Computed values

According to HSE06, the (001) surface of Ca2NiPtO6 (C2/m) (ending in half a plane of Ni over O, from the bulk band edges) has a surface ionization energy of 5.62 eV. According to HSE06, the (100) surface of La2OSe2 (Pnma) (Se-terminated, with La beneath, from the bulk band edges) has a surface ionization energy of 4.99 eV. According to r2SCAN, the (100) surface of IrSbP (P2_1/c) (Sb-terminated, with Ir beneath, from the bulk band edges) has a surface ionization energy of 5.04 eV. At the HSEsol level, the (001) surface of Cs4RuO4 (I4/m) (5.9 Å film) (remark: not the ground state) shows a surface ionization energy of 2.74 eV. At the r2SCAN level, the (110) surface of Mg2SnO4 (P4122) (ending in half a plane of Mg over MgO2, from the bulk band edges) shows a surface ionization energy of 6.62 eV. According to r2SCAN, the (120) surface of magnesium orthogermanate (Imma) has a surface ionization energy of 5.18 eV. At the r2SCAN level, the (001) surface of scheelite hafnium germanate (terminated by 2 O, with HfGe beneath, from the bulk band edges) shows a surface ionization energy of 8.06 eV. According to HSE06, a free-standing 2D crystal of Hf3S3Se2Te has an ionization potential of 5.50 eV. At the HISS level, the (010) surface of TlHgCl3 (Pnma) (8.6 Å film) shows a surface ionization energy of 7.61 eV. According to r2SCAN+rVV10, the (010) surface of wurtz-stannite Ag2CdSiS4 has a surface ionization energy of 5.69 eV. According to HSE06, the (010) surface of Eu2PdH4 (Pnma) (H-terminated, with Eu2PdH2 beneath, from the bulk band edges) has a surface ionization energy of 3.60 eV. At the r2SCAN+U level, the (001) surface of MgAlCrO4 (Imma) (ending in half a plane of Al2O4 over Mg, from the bulk band edges) shows a surface ionization energy of 7.42 eV.